r2SCAN run on Y(CO3)(OH) (Amm2) finished: total magnetic moment = 0.00 μB per formula unit
HSE06 run on CaAu₂O₄ (I4₁/a) finished: total magnetic moment = 0.00 μB per formula unit